Simulation summary

crystal; space group; method; result
orthorhombic InRhSc; Cmcm; DFT (r2SCAN); "reflectivity for light of wavelength 450 nm 47 %; reflectivity for light of wavelength 550 nm 49 %; reflectivity for light of wavelength 633 nm 54 %; reflectivity for light of wavelength 650 nm 55 %"
K4Li4SeSTe2; I4mm; hybrid DFT (HSE06); computed bandgap energy 3.28 eV